DFT results

When tetragonal Sr2ZrHfO6 (P4/mmm) is calculated with DFT-PBE, the conventional cell volume (10 atoms) is 144.1 Å³. When monoclinic Zr5Fe (C2/m) is calculated with DFT-PBEsol, the cell volume V (12 atoms) is 240.2 Å³ and the volume per atom is 20.02 Å³. We ran r²SCAN+D3(BJ) on CuAlSe2 (R3m) and found that its cell volume V (hexagonal axes) is 257.3 Å³ and its number of atoms in the cell is 12. We ran r²SCAN+U on rhombohedral FeRh15O24 (R3) and found that its cell volume V (hexagonal axes) is 1267 Å³ and its number of formula units Z is 3. We ran DFT-PBE on tetragonal YSiGeTaO8 (I-4m2) and found that its cell volume V is 282.5 Å³ and its number of atoms in the cell is 24. We ran DFT-PBEsol on orthorhombic Nb12Ta3Mo (Amm2) and found that its unit cell volume (32 atoms) is 554.7 Å³ and its volume per atom is 17.33 Å³. We ran vdW-DF2 on cubic ReRuRhGe (F-43m) and found that its conventional cell volume (16 atoms) is 255.2 Å³. We ran r²SCAN+rVV10 on tetragonal trinickel aluminide (I4/mmm) and found that its volume of the conventional unit cell (Z = 2) is 87.26 Å³ and its volume per atom is 10.91 Å³. When monoclinic Cd3Zn2SeSTe3 (Cm) is calculated with PET-MAD-S 1.6 (machine-learned potential), the unit cell volume (20 atoms) is 577.9 Å³ and the volume per atom is 28.90 Å³. When monoclinic Ba3Zn2NiO6 (C2) is calculated with hybrid DFT (HSE06), the volume of the unit cell (Z = 2) is 402.3 Å³. When orthorhombic CF3I (Cmce) is calculated with DFT (LDA), the volume of the unit cell is 719.7 Å³ and the number of atoms in the cell is 40. We ran r²SCAN+D3(BJ) on trigonal Ge2SiC3 (P3m1) and found that its cell volume V (Z = 1) is 69.86 Å³ and its volume per atom is 11.64 Å³.